{"compound": "PtRh2", "space_group": "I4/mmm", "method": "HSE12+SOC", "density of states within about 0.2 eV of the Fermi level [states/eV per atom]": 0.890, "mean Fermi velocity [10⁵ m/s]": 5.825}
{"compound": "orthorhombic VWCu₂", "space_group": "Cmmm", "method": "DFT (r2SCAN)", "density [g/cm³]": 11.49, "mean distance to the nearest neighbour [Å]": 2.575, "lattice constant a [Å]": 5.150, "lattice constant b [Å]": 7.743, "lattice constant c [Å]": 2.623, "mean distance from the Cu site to its 12 nearest neighbours [Å]": 2.646}
{"compound": "orthorhombic MoNi₁₄Rh", "space_group": "Amm2", "method": "DFT (r2SCAN)", "nearest neighbours (Ni–Ni) [Å]": 2.46, "nearest neighbours (Ni–Rh) [Å]": 2.49, "nearest neighbours (Mo–Ni) [Å]": 2.50}
{"compound": "tetragonal RaY₂PdO₅", "space_group": "P4/mbm", "method": "DFT (r2SCAN)", "field gradient Vzz (Ra) [×10²¹ V/m²]": -23.1, "field gradient's asymmetry (Ra)": 0.00, "field gradient Vzz (Y) [×10²¹ V/m²]": 5.57, "field gradient's asymmetry (Y)": 0.17}
{"compound": "monoclinic Y₄PdPt₃", "space_group": "Pm", "system": "(012) slab, top layer PdPt, then 2 Y", "method": "DFT (r2SCAN)", "work function [eV]": 3.38}
{"compound": "trigonal BiAlTeO₆", "space_group": "P-31c", "method": "DFT (r2SCAN)", "quadrupole coupling size (O) [MHz]": 6.26, "highest NQR line (O) [MHz]": 1.74}
{"compound": "monoclinic Mn₂SiF₈", "space_group": "C2/m", "method": "r2SCAN+U", "mean electron effective mass [electron masses]": 0.55}
{"compound": "Mg3Ir8B6", "space_group": "Fmmm", "method": "DFT (r2SCAN)", "interband ε2 (0.5 eV)": 35, "interband ε2 (0.75 eV)": 37, "interband ε2 (1 eV)": 26, "interband ε2 (1.25 eV)": 20, "interband ε2 (1.5 eV)": 20, "interband ε2 (2 eV)": 18}